Calculated properties

formula  symmetry  method  result
Cd(NH2)I  Pmma, #51  r2SCAN+rVV10  valence-band density-of-states effective mass 1.0 mₑ; NV (300 K) 2.6e+19 cm⁻³; VB1–VB2 splitting 0.48 eV
ScUCl6  C2/m, #12  r2SCAN+rVV10  valence-band density-of-states effective mass 28 mₑ; NV (300 K) 3.7e+21 cm⁻³; ΔE to next VB (same spin) 0.00 eV
C2H3AgN6O2  P21/c, #14  r2SCAN+rVV10  valence-band density-of-states effective mass 13 mₑ; NV (300 K) 1.2e+21 cm⁻³; VB1–VB2 splitting 0.00 eV
C8H6Br2Cu2N4  P21/c  r2SCAN+rVV10  valence-band density-of-states effective mass 11 mₑ; NV (300 K) 9.4e+20 cm⁻³; VB1–VB2 splitting 0.00 eV
GdBiBr6  C2, #5  r2SCAN+rVV10  valence-band density-of-states effective mass 3.7 mₑ; NV (300 K) 1.8e+20 cm⁻³; ΔE to next VB (same spin) 0.17 eV; E_VBM − E_VBM(opposite spin) 0.03 eV